{"compound": "AlFe2BiO6", "space_group": "R3", "system": "tin incorporated on the iron sublattice (site 1 of 2), 1 in 8", "method": "DFT (r2SCAN)", "remark": "doubtful: it includes the strain energy of another functional's geometry", "substitution energy [eV]": 0.48}
{"compound": "W2NbS6", "space_group": "Cm", "system": "2D sheet, 2 layers", "method": "PBE+D3(BJ)", "energy of cleavage [J m-2]": 0.63}
{"compound": "Tl2GeS3", "space_group": "P-1", "method": "r²SCAN+rVV10", "net magnetic moment μ [μB/atom]": 0.00}
{"compound": "NiMnTe2", "space_group": "R-3m", "method": "DFT-PBEsol", "E_f [eV/atom]": 0.00}
{"compound": "BeBrF", "space_group": "Cmc21", "method": "r²SCAN+rVV10", "theoretical band gap E_g of an isolated single layer [eV]": 6.61}
{"compound": "ScCsI3", "space_group": "P63/mmc", "method": "r²SCAN+rVV10", "E_f [eV/atom]": -1.54}
{"compound": "Cu2B3S4", "space_group": "C2/m", "method": "DFT (r2SCAN)", "theoretical min. direct gap [eV]": 1.59}
{"compound": "Fe2U3Si7", "space_group": "Cmmm", "method": "DFT-PBE", "volumetric mass density [g/cm³]": 8.72, "E_compound − E_competing phases [meV atom⁻¹]": 0, "cohesive energy per atom [eV/atom]": 5.50, "DOS at the Fermi level [per eV per atom]": 1.34, "observed": "density 8.6 g/cm³ (X-ray density, X-ray diffraction)"}
{"compound": "rock-salt TiC", "space_group": "Fm-3m", "system": "+2.4% biaxial strain in the (001) plane", "method": "DFT-PBE", "electronic density of states near the Fermi level (within about 0.2 eV) [states/eV per atom]": 0.151, "⟨v_F⟩ [10⁵ m/s]": 5.642, "orientationally averaged unscreened plasma frequency [eV]": 3.540, "intraband plasma frequency ω_p (E ∥ ab) [eV]": 3.572, "ħω_p,c [eV]": 3.474, "orientationally averaged ρλ figure of merit [10⁻¹⁶ Ω m²]": 24.24}
{"compound": "Al2Ga3InAs6", "space_group": "Cm", "method": "DFT-PBE", "volume [Å^3/atom]": 24.6}
{"compound": "Ga2CS", "space_group": "P63/mmc", "method": "DFT-PBEsol", "volume [Å^3/atom]": 13.0}
{"compound": "Ni4Ho3CaB16", "space_group": "I-4m2", "method": "DFT-PBEsol", "E_f [eV/atom]": -0.56}